Computed values

Sr₄Bi₂O (I4/mmm) / r2SCAN+rVV10 / O quadrupolar coupling magnitude: 2.48 MHz / highest pure quadrupole resonance frequency of oxygen: 0.744 MHz
Y₂AgIn₈ (P4/mmm) / r2SCAN / 4d-projected local density of states at the Fermi level per eV per yttrium atom: 0.50 / 4d-projected local density of states at the Fermi level per eV per silver atom: 0.067 / 5s-projected local density of states at the Fermi level per eV per indium atom: 0.097 / 5p-projected local density of states at the Fermi level per eV per indium atom: 0.25
Cs3Sm2DySe6 (C2/m) / r2SCAN+rVV10 / shortest Dy–Se bond length: 2.89 Å / shortest Sm–Se bond length: 2.94 Å / shortest Cs–Se bond length: 3.56 Å
Y₄MgPd₅ (P4/mmm) / r2SCAN / bare plasma frequency ωpl: 5.20 eV / root mean square (RMS) electron velocity on the Fermi surface: 6.91 ×10⁵ m/s / ρλ: 13.0 ×10⁻¹⁶ Ω m² / min. plasma freq.: 4.63 eV / largest intraband plasma frequency: 5.46 eV / resistivity × MFP along the best axis: 12.0 ×10⁻¹⁶ Ω m²
Sr₄Bi₆O₁₉ (I23) / r2SCAN+rVV10 / modulus of rigidity: 34 GPa / modulus of elasticity in tension: 83 GPa
KSn₂VF₈ (P-1) / HSE06 / largest absolute integrated magnetization in any V atomic sphere: 1.52 μ_B
HfTiSe₃Te (Pm), sheet, 2-layer stack / rVV10 / cleavage energy Ecl: 0.42 J/m²
HfZrCS (P-3m1) / r2SCAN / second-order elastic constant C11: 324 GPa / second-order elastic constant C12: 91.1 GPa / second-order elastic constant C13: 108 GPa / second-order elastic constant C33: 341 GPa / second-order elastic constant C44: 145 GPa / second-order elastic constant C14: 2.7 GPa
Mg₂NiAu₄ (I4/mmm) / r2SCAN / density of states at the Fermi level: 0.32 per eV per atom
TlBa₂YF₈ (I-4m2) / r2SCAN / Bader volume averaged over Tl sites: 27.6 Å³ / Bader volume averaged over Ba sites: 24.3 Å³ / Bader volume averaged over Y sites: 12.4 Å³ / Bader volume averaged over F sites: 15.4 Å³
Ga₂TaSbO₈ (Cmmm), at p = 12 GPa / PBEsol / average volume per atom: 10.4 Å^3/atom
η-TiNi₃, electrons / r2SCAN with spin–orbit coupling (remark: The undoped crystal's own electrons and holes change the coefficient by 10 μV/K or more up to 10²¹ per cm³ at 300 K, up to 10²¹ at 600 K and up to 10²¹ at 900 K, and the second set's often at heavier doping and lower temperature too. Those values, of which some even have their sign reversed, hang on the overlap, and on giving electrons and holes the same relaxation time) / 300 K Seebeck coefficient when doped to 1e+18 carriers per cubic centimeter: -2 μV/K / 300 K Seebeck coefficient when doped to 1e+19 carriers per cubic centimeter: -2 μV/K